Simulation summary

1. NbCr₃C₄ (Pm-3m, #221): HSE06 (remark: doubtful: the cell and its end members may not have kept one structure) energy of mixing from NbC and CrC in the Fm-3m structure 7.761 meV/atom
2. SrLa2MnAl2O9 (P4/nmm): HSE06 computed band gap 3.64 eV
3. Ti₂₃.₃Si₁₀O₆₆.₇ glass: r2SCAN+rVV10 (remark: a learned potential made the glass) density 3.312 g/cm³, Young's modulus 92.288 GPa, mean coordination of the cations 4.928, mean bond length 1.844 Å, formation energy -3.156 eV/atom
4. MgCrV(PO₄)₂F₂ (P-1, #2): r2SCAN+U hole mass (at 6° from b) 4.4 m_e, hole mass (at 15° from [111]) 8.0 m_e